Calculated properties

non-crystalline Hf₂Si₂N₂O₅, interstitial hydrogen, mean value for the sites sampled
functional: HSE06
remark: this method failed its lab check in oxides; a learned potential made the glass; only 2 of 6 sites gave a value
effective electron–electron correlation energy U (charge state 0): -1.33 eV

InGaZnO4 in P2/m, Si on Ga's site next to a vacancy of Ga, an ordered alloy
functional: HSE06
remark: Si_Ga–v_Ga can rearrange into a lower defect; shallow levels aren't counted
lower limit of the stable charge-state range: -2 e